## AgCo2Ti2 (P4/mbm, No. 127)
DFT-r2SCAN results
unit cell volume (10 atoms): 138.6 Å³

## MoSe3 (P4/ncc, No. 130)
GFN1-xTB (tight binding) results
unit cell volume: 428.0 Å³
number of formula units Z: 4

## ilmenite CdSnO3 (R-3)
DFT (LDA) results
unit cell volume (hexagonal axes): 380.4 Å³
number of formula units Z: 6

## TaNbP2 (Imm2)
PET-MAD-S 1.6 (machine-learned potential) results
unit cell volume: 126.8 Å³
number of formula units Z: 2

## N2TiZr (P4/mmm, No. 123)
MACE-MPA-0 (machine-learned potential) results
unit cell volume (4 atoms): 44.51 Å³
volume per atom: 11.13 Å³

## HfO8SiZr2 (I-42m, No. 121)
MACE-MPA-0 (machine-learned potential) results
unit cell volume (Z = 2): 264.8 Å³

## Mg2O7V2 (C2/m, No. 12)
PET-MAD-S 1.6+D3(BJ) (machine-learned potential) results
unit cell volume: 263.2 Å³
number of atoms in the cell: 22
volume per atom: 11.96 Å³

## MgCdSe2 (P4/mmm)
HSEsol results
unit cell volume: 85.03 Å³
number of formula units Z: 1

## AgO3V (R-3, No. 148)
DFT-r2SCAN results
unit cell volume (hexagonal axes): 356.1 Å³
number of formula units Z: 6

## β-GeS2 (P21/c)
r2SCAN+rVV10 results
unit cell volume: 1240 Å³
number of formula units Z: 16

## carobbiite (FK)
PBE+D3(BJ) results
unit cell volume (Z = 4): 152.9 Å³

## C4GeSi3 (Cm, No. 8)
PET-MAD-S 1.6+D3(BJ) (machine-learned potential) results
unit cell volume: 340.2 Å³
number of atoms in the cell: 32
volume per atom: 10.63 Å³

## CuTi (P4/nmm, No. 129)
PET-MAD-S 1.6 (machine-learned potential) results
unit cell volume: 56.55 Å³
number of formula units Z: 2
volume per atom: 14.14 Å³

## GeSi5 (P3m1, No. 156)
GFN1-xTB (tight binding) results
unit cell volume: 133.9 Å³
number of atoms in the cell: 6
volume per atom: 22.32 Å³

## B2NSb (R3m, No. 160)
DFT-HSE06 results
unit cell volume (hexagonal axes): 285.6 Å³
number of formula units Z: 6

## I6TeTl2 (P21/c, No. 14)
BLYP results
remark: it relaxed far from the starting structure
unit cell volume: 1061 Å³
number of atoms in the cell: 18